First-principles data

1. LaFe12 in I4/mmm: r²SCAN unit cell volume 355.7 Å³, number of atoms in the cell 26, volume per atom 13.68 Å³
2. potassium aluminate in I-42d: HSE06 unit-cell volume 231.4 Å³, number of atoms in the cell 16
3. GeAs in I4mm: PBEsol cell volume V (4 atoms) 79.63 Å³
4. magnesium oxide in P42/mnm: r²SCAN unit cell volume (Z = 4) 98.76 Å³
5. WMoSe3S in P3m1: PBE+D3(BJ) cell volume 114.8 Å³, number of atoms in the cell 6, volume per atom 19.14 Å³
6. Zn2Pb in Fm-3m: WC unit cell volume (Z = 4) 279.1 Å³
7. copper aluminum diselenide in P42/m: PET-OMat-S+D3(BJ) (machine-learned potential) unit cell volume (Z = 2) 188.7 Å³
8. Ge2N2O in I4/mmm: PET-OMAD-S (machine-learned potential) volume of the unit cell (10 atoms) 132.0 Å³
9. Ru2Cu in Fm-3m: r²SCAN volume of the conventional unit cell (Z = 4) 177.2 Å³, volume per atom 14.76 Å³
10. LaYAl2O6 in R32: SevenNet-l3i5 (machine-learned potential) volume of the unit cell (hexagonal axes, Z = 3) 324.6 Å³
11. LaAuO2 in R-3m: LDA volume of the unit cell (hexagonal axes, 12 atoms) 221.5 Å³
12. Y2SnSe in I41/amd: r²SCAN volume of the unit cell 437.4 Å³, number of formula units Z 4
13. Y6Sc2CN in P4/mmm: LDA cell volume V 227.8 Å³, number of atoms in the cell 10
14. Rb2SrHfO4 in Pc: r²SCAN unit cell volume (16 atoms) 362.9 Å³
15. BaCaGaF7 in P2/c: r²SCAN volume of the conventional unit cell (Z = 4) 556.0 Å³
16. MgAu in R-3m: PBE (remark: doubtful: it relaxed to a cell whose proportions differ from the given one's by over 8%) volume of the conventional unit cell (hexagonal axes) 119.1 Å³, number of atoms in the cell 6